Computed values

Ca3Mn4Si4 [I-43m, #217] by r2SCAN => energy above hull 123 meV/atom, cohesive energy 3.83 eV/atom, density 3.44 g/cm³
La2Mg3Ni2Zn [Cm, #8] by r2SCAN => mean Bader basin volume (La) 25.8 Å³, mean Bader basin volume (Mg) 10.3 Å³, mean Bader basin volume (Ni) 30.3 Å³, mean Bader basin volume (Zn) 23.9 Å³
Rb(N2)(N3) [Pmmn] by r²SCAN+rVV10 => electron effective mass 4.70 electron masses
FeRuSi2 [Pmma, #51] by r2SCAN => formation energy -0.42 eV per atom